- Ta2WGe3Si3 (C2): DFT-r2SCAN unit cell volume (Z = 2) 267.6 Å³
- Li2SrNb2O7 (I4/mmm): DFT-PBEsol unit cell volume (Z = 2) 279.6 Å³, volume per atom 11.65 Å³
- anti-K2NiF4-type Sr4Sb2O: DFT-r2SCAN unit cell volume (Z = 2) 431.0 Å³
- Ce3BC3 (P4/mmm): DFT-r2SCAN unit cell volume 110.9 Å³, number of atoms in the cell 7, volume per atom 15.84 Å³
- RbSi11P3 (P2/m): r2SCAN+rVV10 cell volume (30 atoms) 662.4 Å³
- MgAg5Au6 (Cmmm): DFT-r2SCAN unit cell volume (Z = 2) 415.9 Å³, volume per atom 17.33 Å³
- Er2SbSe (R-3m): DFT-r2SCAN volume of the conventional unit cell (hexagonal axes, Z = 3) 334.9 Å³, volume per atom 27.91 Å³
- SrCuSn3 (I4mm): DFT-r2SCAN conventional cell volume (Z = 2) 259.0 Å³, volume per atom 25.90 Å³
- Ba2Mn2CuAlP4 (P-4m2): DFT-r2SCAN unit cell volume 208.0 Å³, number of formula units Z 1
- Fe3Al2Si4 (Cmcm): DFT-r2SCAN unit-cell volume 438.5 Å³, number of formula units Z 4, volume per atom 12.18 Å³
- Cu2ZnGeSe4 (copper zinc germanium selenide) (I-4): revPBE cell volume (16 atoms) 371.4 Å³, volume per atom 23.21 Å³
- SbI (antimony monoiodide) (C2/m): r2SCAN+rVV10 volume of the unit cell (Z = 8) 612.2 Å³, volume per atom 38.26 Å³
- SrSiF (R-3m): DFT (LDA) cell volume V (hexagonal axes, 18 atoms) 342.5 Å³, volume per atom 19.03 Å³
- CsLiTeCl6 (P312): DFT-r2SCAN unit cell volume (Z = 1) 302.4 Å³
- NdInVN3 (P21/c): DFT-r2SCAN unit-cell volume (24 atoms) 395.0 Å³
- La6SiBi2Te3 (C2/m): r2SCAN+rVV10 conventional cell volume (24 atoms) 821.0 Å³, volume per atom 34.21 Å³